TaCoKS3 (P21/m, No. 11)
functional: DFT-r2SCAN
Co-site μ_spin magnitude (incl. SOC): 1.46 μ_B
Ta-site μ_spin magnitude (incl. SOC): 0.20 μ_B
total spin mag. moment incl. SO coupling: 1.17 μB per formula unit

V2GaTe4 (C2/m, No. 12)
functional: r²SCAN+rVV10
V-site μ_spin magnitude (incl. SOC): 2.07 μ_B

Ni2PaH6 (P6/mmm, No. 191)
functional: DFT-r2SCAN
Pa-site μ_spin magnitude (incl. SOC): 0.71 μ_B
total spin mag. moment incl. SO coupling: 1.42 μB per formula unit

SnFeSc2C (P4/mmm, No. 123)
functional: DFT-r2SCAN
Fe-site μ_spin magnitude (incl. SOC): 2.48 μ_B

Rb3Pu(AsO4)2 (C2/m)
functional: DFT-r2SCAN
Pu-site μ_spin magnitude (incl. SOC): 4.26 μ_B

Ir2NaK3O9 (P63/mmc, No. 194)
functional: DFT-r2SCAN
Ir-site μ_spin magnitude (incl. SOC): 0.56 μ_B

CdNpMoO6 (P42nm)
functional: DFT-r2SCAN
Np-site μ_spin magnitude (incl. SOC): 2.34 μ_B

NpSrNa2F8 (I-4m2, No. 119)
functional: DFT-r2SCAN
Np-site μ_spin magnitude (incl. SOC): 2.52 μ_B
total spin mag. moment incl. SO coupling: 2.88 μB per formula unit

Pt5Ru3 (P4/mmm, No. 123)
functional: DFT-r2SCAN
Ru-site μ_spin magnitude (incl. SOC): 0.42 μ_B
Pt-site μ_spin magnitude (incl. SOC): 0.08 μ_B
total spin mag. moment incl. SO coupling: 0.68 μB per formula unit

Fe4ZrSb (F-43m, No. 216)
functional: DFT-r2SCAN
Zr-site μ_spin magnitude (incl. SOC): 0.74 μ_B
Fe-site μ_spin magnitude (incl. SOC): 2.67 μ_B
total spin mag. moment incl. SO coupling: 9.04 μB per formula unit

TaCo2Au (P4/mmm)
functional: DFT-r2SCAN
Co-site μ_spin magnitude (incl. SOC): 1.38 μ_B

In3Pt12Ni (P4/mmm, No. 123)
functional: DFT-r2SCAN
Ni-site μ_spin magnitude (incl. SOC): 1.15 μ_B

Ir3RhV2 (Cmmm, No. 65)
functional: DFT-r2SCAN
V-site μ_spin magnitude (incl. SOC): 0.52 μ_B
total spin mag. moment incl. SO coupling: 0.79 μB per formula unit

CrMn2Pt (I4/mmm)
functional: DFT-r2SCAN
Cr-site μ_spin magnitude (incl. SOC): 3.34 μ_B
Mn-site μ_spin magnitude (incl. SOC): 3.87 μ_B
Pt-site μ_spin magnitude (incl. SOC): 0.26 μ_B
total spin mag. moment incl. SO coupling: 4.45 μB per formula unit

PuK3Si2O7 (Cmcm, No. 63)
functional: r²SCAN+U
Pu-site μ_spin magnitude (incl. SOC): 4.28 μ_B
total spin mag. moment incl. SO coupling: 4.86 μB per formula unit

CdPuNa2Sb2 (Pmc21, No. 26)
functional: r²SCAN+rVV10
Pu-site μ_spin magnitude (incl. SOC): 5.16 μ_B
total spin mag. moment incl. SO coupling: 5.74 μB per formula unit

AmCuBa2O6 (I4/mmm, No. 139)
functional: DFT-r2SCAN
Cu-site μ_spin magnitude (incl. SOC): 0.54 μ_B
Am-site μ_spin magnitude (incl. SOC): 3.17 μ_B
O-site μ_spin magnitude (incl. SOC): 0.07 μ_B

Pt2CoW (I4/mmm, No. 139)
functional: DFT-r2SCAN
Co-site μ_spin magnitude (incl. SOC): 1.70 μ_B

NiBa2PoO6 (C2/m, No. 12)
functional: r²SCAN+U
Ni-site μ_spin magnitude (incl. SOC): 1.65 μ_B

USbAs (P4/nmm)
functional: DFT-r2SCAN
U-site μ_spin magnitude (incl. SOC): 1.90 μ_B

CsCuCm2S4 (Cmcm, No. 63)
functional: r²SCAN+rVV10
magnitude of the Cm spin magnetic moment with spin-orbit coupling: 6.47 μ_B

UBi3Tl3Se8 (R-3m, No. 166)
functional: r²SCAN+rVV10
U-site μ_spin magnitude (incl. SOC): 1.83 μ_B

ScFe4Sn6 (I-42m)
functional: DFT-r2SCAN
Fe-site μ_spin magnitude (incl. SOC): 2.47 μ_B
total spin mag. moment incl. SO coupling: 8.98 μB per formula unit

HfNp2Na3S6 (C2/m, No. 12)
functional: DFT-r2SCAN
Np-site μ_spin magnitude (incl. SOC): 3.44 μ_B